DFT results

Compound & Space group & Functional & Remark & Magnetic moment [μB per formula unit] \\
\hline
Mg5In3 & Fmmm & optB86b-vdW & - & 0.00 \\
orthorhombic CGe₃Sn₂V₂ & Pmm2, no. 25 & AM05 & - & 0.00 \\
Ba3SrNi2P2O12 & P-4m2 & DFT-PBEsol & another spin order may be lower & 6.00 \\
tetragonal AgIr₂Y₃ & P4/mmm, no. 123 & DFT-r2SCAN & - & 0.00 \\
monoclinic BrCl₄Cs & C2/m, no. 12 & r2SCAN+rVV10 & - & 0.00 \\
orthorhombic Co₆PdRh₃ & Amm2, no. 38 & BEEF-vdW & another spin order may be lower & 11.65 \\
tetragonal B₂Co₅InSc₂ & P4/mbm, no. 127 & DFT-r2SCAN & - & 0.22 \\
L12 Pd₃Y & - & r2SCAN0 & - & 0.00 \\
orthorhombic Mo₃N₄ & Pbcn, no. 60 & DFT-r2SCAN & - & 0.00 \\
monoclinic KMg(CO₃)(HCO₃)·H₂O & P2₁/c, no. 14 & PBE0 & - & 0.00 \\
CaCrF6 & R-3m & DFT-r2SCAN & another spin order may be lower & 2.0 \\
FeNiB2 & Amm2 & DFT-PBEsol & other calculations of this phase find no net moment & 0.95 \\
monoclinic Fe₄GdO₁₂Y₃ & Pm, no. 6 & DFT-HSE06 & the magnetic order is undecided & 7.0 \\
trigonal Pb₄PdPt₃ & P3̄m1, no. 164 & DFT-r2SCAN & - & 0.00 \\
tetragonal In₃Ti & I4/mmm, no. 139 & DFT-r2SCAN & - & 0.00 \\
orthorhombic SeSn & Pmn2₁, no. 31 & DFT-r2SCAN & - & 0.00 \\